tetragonal CN2Nb2Zr (I4/mmm); MACE-MPA-0 (machine-learned potential); cell volume V: 139.8 Å³; number of atoms in the cell: 12
Pd5CoCu4Bi2 (Cm); r2SCAN; cell volume V: 370.7 Å³; number of formula units Z: 2
WPtGe2 (Fm-3m); PBEsol; cell volume V: 238.4 Å³; number of atoms in the cell: 16
tetragonal Pd6ScTi (P4/mmm); PET-OMat-S (machine-learned potential); cell volume V: 124.5 Å³; number of atoms in the cell: 8